Simulation summary

N12 predicts that Ba5Sb2OTe (space group P4/mmm) has a lowest optical phonon at the zone centre (negative if imaginary) of -47.51 cm⁻¹.

r2SCAN+U predicts that NpInPb2Br8 (space group P2/m, #10) has an other spins edge below the valence band top of 0.07 eV and an other spins edge above the conduction band bottom of 0.06 eV.